DFT results

1. triclinic CoTi₃V₂(PO₄)₆ (P1): r²SCAN+U m*_DOS (electrons) 5.5 m_e, CB effective density of states at 300 K 3.3e+20 cm^-3, gap to the next-higher conduction band in the same spin channel 0.10 eV, spin splitting between the conduction band edges 0.14 eV, density-of-states mass m_d* for holes 21 m_e, valence band effective density of states N_v at 300 K 2.5e+21 cm^-3
2. cubic FeNi₃(111) grown on rhombohedral B(10-11): r²SCAN+rVV10 shortest nearest-neighbor distance across the interface 2.04 Å, interface dipole Δ 0.28 eV
3. cubic BaF2 (Fm-3m), F vacancy: r²SCAN with HSE06 band edges transition level ε(0/+1) measured from the VBM 6.89 eV, transition level ε(0/+1) measured down from the CBM 1.88 eV, transition level ε(-1/0) measured from the VBM 8.34 eV, transition level ε(-1/0) measured down from the CBM 0.42 eV
4. C11H10ClNO3 (P21): r²SCAN+rVV10 energy offset between the first and second valence bands 0.00 eV